[r²SCAN] CScSnZr2 (space group P4/mmm): Im ε_inter at ħω = 3 eV = 19, Im ε_inter at ħω = 5 eV = 11
[r²SCAN] BaAu2ZnGa (space group I-4m2): Im ε_inter at ħω = 3 eV = 6.1, Im ε_inter at ħω = 5 eV = 5.2
[r²SCAN] AuHfNi (space group Cmcm): Im ε_inter at ħω = 0.5 eV = 3.6, Im ε_inter at ħω = 0.75 eV = 5.1, Im ε_inter at ħω = 1 eV = 13, Im ε_inter at ħω = 1.25 eV = 12, Im ε_inter at ħω = 1.5 eV = 11, Im ε_inter at ħω = 2 eV = 12
[r²SCAN] Ba2Ga3Rh (space group P6_3/mmc): Im ε_inter at ħω = 3 eV = 13, Im ε_inter at ħω = 5 eV = 5.2
[r²SCAN] LaMg3Pt2 (space group Immm): Im ε_inter at ħω = 3 eV = 9.1, Im ε_inter at ħω = 5 eV = 5.5
[r²SCAN] CeHf3N4 (space group R-3m): Im ε_inter at ħω = 3 eV = 2.4, Im ε_inter at ħω = 5 eV = 4.2
[r²SCAN] Ni3TiZn2 (space group P4/mmm): Im ε_inter at ħω = 0.5 eV = 58, Im ε_inter at ħω = 0.75 eV = 56, Im ε_inter at ħω = 1 eV = 38, Im ε_inter at ħω = 1.25 eV = 29, Im ε_inter at ħω = 1.5 eV = 25, Im ε_inter at ħω = 2 eV = 17
[r²SCAN] Fe7Mn2 (space group P-3m1): Im ε_inter at ħω = 0.5 eV = 74, Im ε_inter at ħω = 0.75 eV = 31, Im ε_inter at ħω = 1 eV = 18, Im ε_inter at ħω = 1.25 eV = 14, Im ε_inter at ħω = 1.5 eV = 13, Im ε_inter at ħω = 2 eV = 13
[r²SCAN] Nb5TaW6 (space group Immm): Im ε_inter at ħω = 0.5 eV = 35, Im ε_inter at ħω = 0.75 eV = 26, Im ε_inter at ħω = 1 eV = 24, Im ε_inter at ħω = 1.25 eV = 22, Im ε_inter at ħω = 1.5 eV = 24, Im ε_inter at ħω = 2 eV = 17
[r²SCAN] Mg2Zn4Zr (space group Immm): Im ε_inter at ħω = 0.5 eV = 57, Im ε_inter at ħω = 0.75 eV = 50, Im ε_inter at ħω = 1 eV = 57, Im ε_inter at ħω = 1.25 eV = 39, Im ε_inter at ħω = 1.5 eV = 29, Im ε_inter at ħω = 2 eV = 21
[r2SCAN+rVV10] Au2CaSb2 (space group P2_1/m): Im ε_inter at ħω = 0.5 eV = 26, Im ε_inter at ħω = 0.75 eV = 27, Im ε_inter at ħω = 1 eV = 24, Im ε_inter at ħω = 1.25 eV = 24, Im ε_inter at ħω = 1.5 eV = 23, Im ε_inter at ħω = 2 eV = 21
[r2SCAN+rVV10] Fr2AgBr4 (space group I4/mmm): Im ε_inter at ħω = 0.5 eV = 16, Im ε_inter at ħω = 0.75 eV = 1.9, Im ε_inter at ħω = 1 eV = 0.67, Im ε_inter at ħω = 1.25 eV = 2.4, Im ε_inter at ħω = 1.5 eV = 1.7, Im ε_inter at ħω = 2 eV = 1.7
[r²SCAN] BaLi2Si (space group Pmmn): Im ε_inter at ħω = 3 eV = 12, Im ε_inter at ħω = 5 eV = 4.2
[r²SCAN] Pt2RhSi (space group Fmmm): Im ε_inter at ħω = 0.5 eV = 31, Im ε_inter at ħω = 0.75 eV = 40, Im ε_inter at ħω = 1 eV = 46, Im ε_inter at ħω = 1.25 eV = 42, Im ε_inter at ħω = 1.5 eV = 38, Im ε_inter at ħω = 2 eV = 28
[r²SCAN] RhPdSn (space group P63/mmc): Im ε_inter at ħω = 3 eV = 9.6, Im ε_inter at ħω = 5 eV = 9.1
[r²SCAN] GdInPt2 (space group P6_3/mmc): Im ε_inter at ħω = 0.5 eV = 84, Im ε_inter at ħω = 0.75 eV = 48, Im ε_inter at ħω = 1 eV = 28, Im ε_inter at ħω = 1.25 eV = 23, Im ε_inter at ħω = 1.5 eV = 17, Im ε_inter at ħω = 2 eV = 11
[r²SCAN] Pd6InO8 (space group Fm-3m): Im ε_inter at ħω = 3 eV = 9.7, Im ε_inter at ħω = 5 eV = 4.9
[r²SCAN] AuNiSn2 (space group P-3m1): Im ε_inter at ħω = 3 eV = 18, Im ε_inter at ħω = 5 eV = 5.1
[r²SCAN] Pt3Rh3W2 (space group Pm): Im ε_inter at ħω = 0.5 eV = 83, Im ε_inter at ħω = 0.75 eV = 52, Im ε_inter at ħω = 1 eV = 44, Im ε_inter at ħω = 1.25 eV = 37, Im ε_inter at ħω = 1.5 eV = 39, Im ε_inter at ħω = 2 eV = 38
[r²SCAN] Mg2Ag3Ga (space group P2/m): Im ε_inter at ħω = 0.5 eV = 70, Im ε_inter at ħω = 0.75 eV = 32, Im ε_inter at ħω = 1 eV = 23, Im ε_inter at ħω = 1.25 eV = 21, Im ε_inter at ħω = 1.5 eV = 23, Im ε_inter at ħω = 2 eV = 22
[r²SCAN] Ba3Ta2N5F2 (space group I4/mmm): Im ε_inter at ħω = 0.5 eV = 0.15, Im ε_inter at ħω = 0.75 eV = 0.12, Im ε_inter at ħω = 1 eV = 0.77, Im ε_inter at ħω = 1.25 eV = 0.23, Im ε_inter at ħω = 1.5 eV = 0.44, Im ε_inter at ħω = 2 eV = 1.5
[r²SCAN] GaHf2Ni2 (space group Cmmm): Im ε_inter at ħω = 0.5 eV = 64, Im ε_inter at ħω = 0.75 eV = 45, Im ε_inter at ħω = 1 eV = 32, Im ε_inter at ħω = 1.25 eV = 28, Im ε_inter at ħω = 1.5 eV = 19, Im ε_inter at ħω = 2 eV = 15
[r²SCAN] Ir4ScZn8 (space group I4/mmm): Im ε_inter at ħω = 3 eV = 11, Im ε_inter at ħω = 5 eV = 6.7
[r²SCAN] Rh2S9Ti4 (space group P-3c1): Im ε_inter at ħω = 0.5 eV = 69, Im ε_inter at ħω = 0.75 eV = 38, Im ε_inter at ħω = 1 eV = 19, Im ε_inter at ħω = 1.25 eV = 16, Im ε_inter at ħω = 1.5 eV = 15, Im ε_inter at ħω = 2 eV = 11